First-principles data

compound	symmetry	system	functional	remark	result
cubic CeV2Al20	Fd-3m	-	r²SCAN	-	electrons per atom (filled shells, Ce 5d) 2.8; band centre from the Fermi level (filled shells, Ce 5d) -3.21 eV; electrons per atom (filled shells, Ce 4f) 1.2; band centre from the Fermi level (filled shells, Ce 4f) -0.55 eV; electrons per atom (filled shells, V 3d) 4.3; band centre from the Fermi level (filled shells, V 3d) -2.17 eV
chalcopyrite zinc tin nitride	-	Sn_i center	HSE06	further charges may be stable	transition level above valence band (+4/+3) 1.05 eV; transition level below conduction band (+4/+3) 0.12 eV; transition level above valence band (+3/+2) 1.11 eV; transition level below conduction band (+3/+2) 0.07 eV; transition level above valence band (+2/+1) 1.14 eV; transition level below conduction band (+2/+1) 0.03 eV
triclinic PdTi2S6	P-1	calculated at 300 K	r2SCAN+rVV10	-	lattice thermal conductivity within one 100 nm grain (a) 12 W/(m K); lattice thermal conductivity within one 100 nm grain (b) 1.6 W/(m K); lattice thermal conductivity within one 100 nm grain (c) 4.0 W/(m K)
SrPdSnSi2	I4mm	-	r²SCAN	-	resistivity times mean free path along worst axis 23.5 ×10⁻¹⁶ Ω m²
monoclinic KAsOF4 (001)	P21/c	2 F termination above KF, from the bulk band edges	HSE06	-	surface electron affinity 2.22 eV
orthorhombic Cu3O2(AsO4)	Cmc21	-	r²SCAN	-	distance to the next valence band of its spin 0.06 eV
MgHfPd2Bi2	I-42d	electrons	HSE06 with spin–orbit coupling	-	highest power factor over relaxation time (with a coefficient of at least 100 microvolt per K, 600 K) 27 ×10¹⁰ W/(m K² s)
C9H21P	P-1	-	r2SCAN+rVV10	-	formation energy -0.17 eV/atom
alpha-K3NiO2	-	-	r²SCAN	-	elastic constant (C11) 54.6 GPa; elastic constant (C12) 29.7 GPa; elastic constant (C13) 14.5 GPa; elastic constant (C33) 31.5 GPa; elastic constant (C44) 9.6 GPa; elastic constant (C66) 25.7 GPa
orthorhombic CsYMgS3	Cmcm	-	r2SCAN+rVV10	-	nearest neighbours (Mg–S) 2.39 Å; nearest neighbours (Y–S) 2.76 Å; nearest neighbours (Cs–S) 3.53 Å
hexagonal ZrTeS	P63mc	-	r2SCAN+rVV10	-	states at the Fermi level 0.042 per eV per atom
SbO(PO4)	P212121	-	r2SCAN shifted to the HSE06 gap	-	refractive index at long wavelengths 1.67; electronic permittivity 2.80; refractive index at 589 nm 1.69; birefringence at long wavelengths 0.011; birefringence at 589 nm 0.012; Abbe number 53
monoclinic GeNbO3F	P21/c	-	r2SCAN+rVV10	-	density 4.71 g/cm³; energy above competing phases 79 meV/atom; cohesive energy 5.85 eV/atom
monoclinic CaY2ScSe4	P2/m	-	r²SCAN	-	shear modulus 42.5 GPa; Young's modulus 107 GPa; Poisson ratio 0.26; density 5.14 g/cm³; hydrostatic bulk modulus 75.0 GPa; universal anisotropy index 1.5
cubic La20Cr8C12Te7	Fm-3m	-	r²SCAN	-	sizes of spin moments (with spin-orbit coupling, Cr) 0.99 μB
tetragonal Ba2SrCaPd	P4/mmm	-	r²SCAN	-	reflectance (450 nm) 35 %; reflectance (550 nm) 57 %; reflectance (633 nm) 61 %; reflectance (650 nm) 60 %